When Cs1 O2 Sb1 (C2/c) is calculated with MACE-MPA-0 (machine-learned potential), the unit-cell volume is 399.4 Å³ and the number of formula units Z is 4.
We ran r²SCAN on Ba4 O3 (R-3m) and found that its unit-cell volume (hexagonal axes) is 550.8 Å³ and its number of formula units Z is 3.
We ran GGA-PBEsol on As3 P2 Sb1 Sc3 Ti3 (Cm) and found that its unit-cell volume is 438.6 Å³, its number of atoms in the cell is 24 and its volume per atom is 18.27 Å³.
When BaCrRuH6 (Cc) is calculated with r2SCANh, the unit-cell volume is 411.1 Å³ and the number of formula units Z is 4.
We ran PET-OMat-S (machine-learned potential) on Ba1 Co2 P2 (I4/mmm) and found that its unit-cell volume (Z = 2) is 180.3 Å³ and its volume per atom is 18.03 Å³.
When Ag1 In1 Te2 (P-3m1) is calculated with r²SCAN, the unit-cell volume (Z = 1) is 110.6 Å³.
When Au1 Mg1 O3 Y1 (R-3m) is calculated with r²SCAN, the unit-cell volume (hexagonal axes, 36 atoms) is 532.4 Å³ and the volume per atom is 14.79 Å³.
We ran PET-OMat-S (machine-learned potential) on Al5 As1 N1 P3 (Imm2) and found that its unit-cell volume is 375.0 Å³, its number of formula units Z is 2 and its volume per atom is 18.75 Å³.